Calculated properties

formula & space group & case & theory & remark & result \\
\hline
Hf4AlGe7 & C2 & neutral Hf-on-Al antisite, 48-atom cell & PBEsol & - & mean density of states in a window of roughly ±0.4 eV centred on EF 0.282 states/eV per atom \\
MnW2Ti & F-43m, No. 216 & - & PBEsol & - & mean density of states in a window of roughly ±0.4 eV centred on EF 0.650 states/eV per atom \\
NbZr2Hf2S10 & P3m1, No. 156 & neutral Hf-site vacancy (site 1 of 2), simulation box of 45 atoms & r2SCAN+D3(BJ) & doubtful: the cells may differ in a second way, such as a distortion that only some of them made, so their differences needn't come from the stated change & mean density of states in a window of roughly ±0.4 eV centred on EF 0.153 states/eV per atom \\
Bi2SnCd & I-42d, No. 122 & - & PBEsol & - & mean density of states in a window of roughly ±0.4 eV centred on EF 0.163 states/eV per atom; shear modulus (VRH average) 12.10 GPa; Young's modulus (Voigt–Reuss–Hill average) 32.72 GPa; c11 46.60 GPa; c12 32.24 GPa; c13 31.49 GPa \\
W3Pb & Pm-3n & - & PBEsol & - & mean density of states in a window of roughly ±0.4 eV centred on EF 0.571 states/eV per atom \\
Ga2Mn2SmLa & P4mm, No. 99 & m/n superlattice, m = 1, n = 1 & PBEsol & - & mean density of states in a window of roughly ±0.4 eV centred on EF 2.176 states/eV per atom; spin polarisation in the vicinity of the Fermi level 48.10 %; maximum local spin moment 5.438 μ_B \\
FeCaO2Cl & C2/m, No. 12 & Sc-for-Ca substitution, substitution level 1/6 & PBEsol & not the ground state & mean density of states in a window of roughly ±0.4 eV centred on EF 0.354 states/eV per atom; spin polarisation in the vicinity of the Fermi level -58.15 %; net spin magnetisation per cell 23 μ_B; maximum local spin moment 3.503 μ_B \\
Y8As3PS4 & R-3m, No. 166 & - & PBEsol & - & mean density of states in a window of roughly ±0.4 eV centred on EF 0.315 states/eV per atom \\
Zr7TaC4N4 & Pm & neutral O interstitial, 32-atom cell & HSE03 & - & mean density of states in a window of roughly ±0.4 eV centred on EF 0.223 states/eV per atom \\
Sc3Au2Ga4 & C2/m & Si substituting for Ga (next to 1 Au and 2 Ga), 1 in 16 & HSE06 & - & mean density of states in a window of roughly ±0.4 eV centred on EF 0.346 states/eV per atom \\
Sc2AlSi2 & Immm & - & r2SCAN & - & mean density of states in a window of roughly ±0.4 eV centred on EF 0.429 states/eV per atom \\
Co5Zr & F-43m, No. 216 & - & LDA & - & mean density of states in a window of roughly ±0.4 eV centred on EF 1.476 states/eV per atom; spin polarisation in the vicinity of the Fermi level -66.72 %; maximum local spin moment 1.656 μ_B \\
Pt3Ta2 & Fmmm, No. 69 & - & vdW-DF2 & - & mean density of states in a window of roughly ±0.4 eV centred on EF 0.724 states/eV per atom \\
RhBa2 & P-3m1, No. 164 & neutral Ba-site vacancy (site 1 of 3), simulation box of 36 atoms & HSE06 & - & mean density of states in a window of roughly ±0.4 eV centred on EF 0.558 states/eV per atom \\
Co6MoTi & P4/mmm, No. 123 & P4/mmm ordered phase, 33% dissimilar pairs & GAM & - & mean density of states in a window of roughly ±0.4 eV centred on EF 1.214 states/eV per atom \\
ordered Sr2InHg3Sn1.5Ge2.5 & Fmm2, No. 42 & - & r2SCAN & - & mean density of states in a window of roughly ±0.4 eV centred on EF 0.261 states/eV per atom \\
Nb2TiGe6 & C222, No. 21 & neutral Nb-site vacancy, simulation box of 36 atoms & LDA & - & mean density of states in a window of roughly ±0.4 eV centred on EF 0.379 states/eV per atom \\
GdCo2Ge2 & I4/mmm & - & PBEsol & - & mean density of states in a window of roughly ±0.4 eV centred on EF 0.726 states/eV per atom; maximum local spin moment 7.031 μ_B \\
BaSrCaFeO6 & P4/nmm & - & PBEsol & - & mean density of states in a window of roughly ±0.4 eV centred on EF 0.462 states/eV per atom; spin polarisation in the vicinity of the Fermi level -44.82 %; largest normal-mode wavenumber at the simulation cell's Brillouin-zone center 729.0 cm⁻¹; maximum local spin moment 2.205 μ_B; ΔE relative to the F-43m configuration -4.826 meV atom⁻¹ \\
VNb2Mn3 & I4/mmm & on the lattice of TaNb2Mn3 & BEEF-vdW & - & mean density of states in a window of roughly ±0.4 eV centred on EF 0.616 states/eV per atom \\
Co2Ti & I41/amd, No. 141 & - & TASK & doubtful & mean density of states in a window of roughly ±0.4 eV centred on EF 0.736 states/eV per atom; spin polarisation in the vicinity of the Fermi level -66.85 %; maximum local spin moment 1.105 μ_B \\
Sn4Pt3U3 & I-43d, No. 220 & - & TASK & not the ground state & mean density of states in a window of roughly ±0.4 eV centred on EF 1.414 states/eV per atom; spin polarisation in the vicinity of the Fermi level 41.44 %; maximum local spin moment 2.369 μ_B \\
CoMo3 & Pm-3n, No. 223 & - & HSE12s & - & mean density of states in a window of roughly ±0.4 eV centred on EF 0.527 states/eV per atom; spin polarisation in the vicinity of the Fermi level 5.26 %; maximum local spin moment 2.625 μ_B \\
V2WTaS8 & P3m1, No. 156 & - & HSE06+D3(BJ) & - & mean density of states in a window of roughly ±0.4 eV centred on EF 0.110 states/eV per atom; spin polarisation in the vicinity of the Fermi level -22.70 %; maximum local spin moment 1.048 μ_B \\